Compound & Space group & System & Functional & Maximum distance from Rb to its first-shell neighbors [Å] & Lattice strain Δd/d_0 of the (001) planes [%] \\
\hline
monoclinic Cd2SrRb2S4 & C2/m & +2% equibiaxial strain in (001) & r2SCAN meta-GGA & 4.352 & -1.039 \\